| compound | symmetry | system | theory | result |
|---|---|---|---|---|
| C14H6N4O7 | P21 | - | r2SCAN+rVV10 | conduction-band density-of-states effective mass 9.6 m_0; conduction band effective density of states Nc at 300 K 7.5e+20 per cm³; energy of the next conduction band above the lowest one 0.00 eV; hole effective mass 36 m_0; effective hole mass for density of states calculations 13 m_0; effective density of states in the valence band at 300 K 1.2e+21 per cm³ |
| In3AlAs2Sb2 | P-4m2 | +3.6% uniaxial strain along [100], other dimensions held | DFT-HSE06 | computed energy band gap 0.22 eV |
| Cd2O5Te (001) surface | C2/c | - | DFT-r2SCAN | specific surface energy 1.04 J/m² |
| I8In3PbTl3 | R-3m | - | r2SCAN+rVV10 | magnitude of the In quadrupole coupling constant 18.8 MHz; highest nuclear quadrupole resonance frequency of indium 3.06 MHz |
| CoGa2Pt | P4/mmm | - | r2SCAN + SOC | Co orbital moment for magnetization along the a axis 0.045 μ_B; Pt orbital moment for magnetization along the a axis 0.011 μ_B |
| Al4Au2Zr3 | C2/m | - | DFT-r2SCAN | zirconium 4d density of states at the Fermi energy per eV per zirconium atom 0.95; gold 5d density of states at the Fermi energy per eV per gold atom 0.12; aluminum 3p density of states at the Fermi energy per eV per aluminum atom 0.18 |
| MoPt2-type Pt2V | - | - | DFT-r2SCAN | rms displacement of V along the a axis at 298 K 0.068 Å; root-mean-square displacement of vanadium atoms along b at 298 K 0.059 Å; V c-axis RMS displacement at 298 K 0.068 Å; rms displacement of Pt along the a axis at 298 K 0.057 Å; root-mean-square displacement of platinum atoms along b at 298 K 0.061 Å; Pt c-axis RMS displacement at 298 K 0.058 Å |
| indium phosphide | P42/mnm | - | PET-OMAD-S (machine-learned potential) | relative energy vs. the sphalerite-type polymorph 70.32 meV atom⁻¹ |